First-principles data

Task: estimate the r2SCAN result for Pd7PtCu4 (P-1, triclinic).
Answer: Fermi-level DOS projected onto Pd 4d orbitals (per eV per Pd atom) 1.23, Fermi-level DOS projected onto Pt 5d orbitals (per eV per Pt atom) 1.72 and Fermi-level DOS projected onto Cu 3d orbitals (per eV per Cu atom) 0.40

Task: estimate the r2SCAN+rVV10 result for CdSb6S8I4 (P-1, triclinic).
Answer: K0 21 GPa

Task: estimate the r2SCAN+rVV10 with HSE06 band edges result for a sulfur antisite on the cadmium site in ordered Hg0.5Cd0.5S (Pmn21, orthorhombic) (remark: further charges may be stable).
Answer: zero-phonon transition energy for hole capture by the q = 0 defect 0.78 eV, Franck–Condon shift for hole capture at charge 0 0.57 eV, mean phonon energy ħω for hole capture at q = 0 16 meV and classical activation energy for non-radiative capture of a hole by the defect with charge 0 0.02 eV

Q: What does r2SCAN+U give for CaCuMg6O8 (P4/mmm, tetragonal)?
A: The Néel point is 16 K, the mean-field transition temperature TMF is 38 K, the θCW is -91 K, the magnon energy bandwidth is 20 meV, the spin-wave velocity vsw (maximum) is 13 km s⁻¹ and the velocity of the slowest spin waves is 4.6 km s⁻¹.

Q: What does r2SCAN give for the interface between ErSi and Si(110), with Y segregated at the interface?
A: The interfacial energy per unit area (γ_int) is 0.44 J m-2.

Q: What does r2SCAN give for DyScTe (P4/nmm)?
A: The average volume per atom is 25.0 A^3/atom.

Task: estimate the r2SCAN with HSE06 band edges result for a magnesium vacancy defect in ordered Mg0.75Hg0.25S (P-43m, cubic) (at the allowed chemical potentials that minimize its formation energy) (remark: further charges may be stable).
Answer: defect formation energy of the +4 charge state for EF at the valence band edge -0.27 eV, defect formation energy of the +3 charge state for EF at the valence band edge 0.17 eV, defect formation energy of the +2 charge state for EF at the valence band edge 0.46 eV, defect formation energy of the 0 charge state for EF at the valence band edge 2.48 eV, defect formation energy of the -1 charge state for EF at the valence band edge 3.73 eV and defect formation energy of the -2 charge state for EF at the valence band edge 5.53 eV

Task: estimate the r2SCAN result for Ti4MnFe3 (P4/mmm).
Answer: N(EF) 0.34 per eV per atom

Q: What does PET-OMAD-S (machine-learned potential) give for Sc3HgGa2 (P4/mmm, tetragonal)?
A: The average volume per atom is 19.0 A^3/atom.

Task: estimate the r2SCAN result for HfSnO4 (I41/a, tetragonal) (remark: has imaginary modes; without LO-TO splitting).
Answer: highest phonon wavenumber at q = 0 (without LO–TO splitting) 737 cm^-1

Task: estimate the r2SCAN result for Co5RhIr6 (Immm, orthorhombic).
Answer: average volume per atom 12.9 A^3/atom

Task: estimate the PBEsol result for Zr6N (P-31m) (+0.5% uniaxial strain along [11-20]).
Answer: calculated band-gap energy 0.00 eV

Task: estimate the r2SCAN result for Zr2NbAl2 (P4/mbm, tetragonal).
Answer: average volume per atom 19.6 A^3/atom

Q: What does r2SCAN give for RbAu2Pb2 (C2/m, monoclinic)?
A: The colour parameter L* is 74, the a* value is 3, the b* coordinate in CIELAB colour space is -1 and the chroma C* is 3.

Q: What does r2SCAN give for Sc4CoRu2In (R-3m)?
A: The average partial charge on scandium by Bader partitioning is 1.47 e, the average partial charge on cobalt by Bader partitioning is -1.14 e, the average partial charge on ruthenium by Bader partitioning is -1.91 e and the average partial charge on indium by Bader partitioning is -0.94 e.

Q: What does r2SCAN give for La2CuAu3Ge4 (P-4m2, tetragonal)?
A: The real part of the dielectric function at 633 nm is 0.97 and the imaginary dielectric function ε2(633 nm) is 20.

Task: estimate the PBEsol result for 2H delafossite AuAlO2.
Answer: κl,avg (300 K) 38.08 W/mK, κ_lat ⊥ c at room temperature 41.09 W/mK, lattice thermal conductivity parallel to c (300 K) 32.05 W/mK and κl,avg (300 K, no isotope scattering) 38.12 W/mK

Q: What does r2SCAN give for V6W5Cr (Immm, orthorhombic)?
A: The C11 is 317 GPa, the C12 is 157 GPa, the C13 is 197 GPa, the C22 is 372 GPa, the C23 is 148 GPa and the C33 is 315 GPa.

Task: estimate the r2SCAN result for Mg8Ir2Au(112) surface (C2/m, monoclinic) (terminated by Mg over Mg6Ir2Au).
Answer: surface energy 1.05 J m-2

Q: What does r2SCAN give for Nd5Ir3 (P4/ncc, tetragonal)?
A: The average volume per atom is 25.9 A^3/atom.

Task: estimate the r2SCAN result for BaRh2Al3 (Cmcm, orthorhombic).
Answer: bulk resistivity times mean free path along the axis where the product is largest 25.8 ×10⁻¹⁶ Ω m²

Q: What does HSE06 give for ScHfCoNi (F-43m)?
A: The density of states within about 0.2 eV of the Fermi energy is 0.519 states/eV per atom and the average Fermi velocity is 5.392 10⁵ m/s.

Q: What does r2SCAN + SOC give for C19H13ClO (Pc)?
A: The SOC-induced valence-band spin splitting is 0.00 meV and the spin-orbit-induced spin splitting in the conduction band is 0.00 meV.

Q: What does r2SCAN give for Pd2BiTe (P-6m2) (+1.2% uniaxial strain along [1-100])?
A: The lattice parameter a is 4.278 angstrom, the c-axis lattice parameter is 5.674 angstrom, the calculated density is 10.25 g/cm³, the mean nearest-neighbour distance is 2.830 angstrom, the minimum first-shell distance around Te is 2.832 angstrom and the d_max from Te to its first coordination shell is 2.841 angstrom.